Simulation summary

CuAu-ordered GaP$_{0.5}$As$_{0.5}$ by PET-OMat-S (machine-learned potential) → cell volume 89.15 Å³, number of atoms in the cell 4
VNbO4 (C2/c) by r²SCAN → cell volume 241.8 Å³, number of formula units Z 4